According to HSE06, GeSeS (P42mc) (carriers: holes) (remark: or more) has a hole mass in HSE06, in the heaviest direction of 50 mₑ.
At the r2SCAN level, Cr2Mn2Fe2GeSi (P-4m2) shows a colour CIELAB (L*) of 81, a colour CIELAB (a*) of 1, a colour CIELAB (b*) of 6 and a colour CIELAB (C*) of 6.